At the r2SCAN meta-GGA level, Fe2GaAl (I4/mmm) shows an average atomic basin volume of iron from Bader analysis of 14.5 Å^3, an average atomic basin volume of gallium from Bader analysis of 14.6 Å^3 and an average atomic basin volume of aluminum from Bader analysis of 7.8 Å^3. At the r2SCAN meta-GGA level, ScHfZnAl (F-43m) shows an average atomic basin volume of scandium from Bader analysis of 11.8 Å^3, an average atomic basin volume of hafnium from Bader analysis of 19.1 Å^3, an average atomic basin volume of zinc from Bader analysis of 20.0 Å^3 and an average atomic basin volume of aluminum from Bader analysis of 22.7 Å^3. According to r2SCAN+rVV10, Cs3CePu2Se6 (C2/m) has an average atomic basin volume of cesium from Bader analysis of 38.3 Å^3, an average atomic basin volume of cerium from Bader analysis of 21.7 Å^3, an average atomic basin volume of plutonium from Bader analysis of 22.2 Å^3 and an average atomic basin volume of selenium from Bader analysis of 38.1 Å^3. At the r2SCAN meta-GGA level, Sr6Ag3N (P21/c) shows an average atomic basin volume of strontium from Bader analysis of 24.5 Å^3, an average atomic basin volume of silver from Bader analysis of 52.9 Å^3 and an average atomic basin volume of nitrogen from Bader analysis of 23.6 Å^3. At the r2SCAN meta-GGA level, Ta2Pt2GaAl (Pm) shows an average atomic basin volume of tantalum from Bader analysis of 15.0 Å^3, an average atomic basin volume of platinum from Bader analysis of 28.6 Å^3, an average atomic basin volume of gallium from Bader analysis of 15.1 Å^3 and an average atomic basin volume of aluminum from Bader analysis of 7.0 Å^3. At the r2SCAN meta-GGA level, TbCrB4 (Pbam) shows an average atomic basin volume of terbium from Bader analysis of 13.8 Å^3, an average atomic basin volume of chromium from Bader analysis of 9.5 Å^3 and an average atomic basin volume of boron from Bader analysis of 9.0 Å^3. At the r2SCAN meta-GGA level, Ba3Pt4Ga4 (Cmcm) shows an average atomic basin volume of barium from Bader analysis of 27.2 Å^3, an average atomic basin volume of platinum from Bader analysis of 29.8 Å^3 and an average atomic basin volume of gallium from Bader analysis of 15.5 Å^3. At the r2SCAN+U level, BaScPuO6 (P-31c) shows an average atomic basin volume of barium from Bader analysis of 26.2 Å^3, an average atomic basin volume of scandium from Bader analysis of 8.6 Å^3, an average atomic basin volume of plutonium from Bader analysis of 13.2 Å^3 and an average atomic basin volume of oxygen from Bader analysis of 16.9 Å^3. According to r2SCAN meta-GGA, Pd5AgAu4 (P4/mmm) has an average atomic basin volume of palladium from Bader analysis of 15.4 Å^3, an average atomic basin volume of silver from Bader analysis of 15.6 Å^3 and an average atomic basin volume of gold from Bader analysis of 17.2 Å^3. At the r2SCAN meta-GGA level, LiSr2(CN2)Br3 (Fd-3m) shows an average atomic basin volume of lithium from Bader analysis of 4.0 Å^3, an average atomic basin volume of strontium from Bader analysis of 18.6 Å^3, an average atomic basin volume of carbon from Bader analysis of 6.5 Å^3, an average atomic basin volume of nitrogen from Bader analysis of 16.9 Å^3 and an average atomic basin volume of bromine from Bader analysis of 38.1 Å^3. According to r2SCAN meta-GGA, dmitryivanovite (monocalcium aluminate) has an average atomic basin volume of calcium from Bader analysis of 12.5 Å^3, an average atomic basin volume of aluminum from Bader analysis of 3.5 Å^3 and an average atomic basin volume of oxygen from Bader analysis of 17.0 Å^3. At the r2SCAN meta-GGA level, Cu2AuPSe4 (I-42m) shows an average atomic basin volume of copper from Bader analysis of 14.8 Å^3, an average atomic basin volume of gold from Bader analysis of 25.8 Å^3, an average atomic basin volume of phosphorus from Bader analysis of 16.4 Å^3 and an average atomic basin volume of selenium from Bader analysis of 25.2 Å^3.